First-principles data

With PBE0, we obtain for the Nb_Hf–Sc_Hf complex in monoclinic hafnium oxide [P2₁/c] a binding energy of the complex (energy cost of separating the pair) for Nb_Hf• + Sc_Hf× ⇌ (Nb_Hf-Sc_Hf)• of 0.10 eV, a binding energy of the complex (energy cost of separating the pair) for Nb_Hf• + Sc_Hf′ ⇌ (Nb_Hf-Sc_Hf)× of 0.30 eV, a binding energy of the complex (energy cost of separating the pair) for Nb_Hf× + Sc_Hf′ ⇌ (Nb_Hf-Sc_Hf)′ of 0.05 eV and a binding energy of the complex (energy cost of separating the pair) for Nb_Hf′ + Sc_Hf′ ⇌ (Nb_Hf-Sc_Hf)′′ of -0.17 eV.

Calculations on the Fᵢ–Fᵢ complex in diamond cubic silicon [Fd3̄m] with DFT-r2SCAN yield a binding energy of the complex (energy cost of separating the pair) for Fᵢ• + Fᵢ• ⇌ (Fᵢ-Fᵢ)•• of -0.15 eV and a binding energy of the complex (energy cost of separating the pair) for Fᵢ′ + Fᵢ• ⇌ (Fᵢ-Fᵢ)× of 1.46 eV.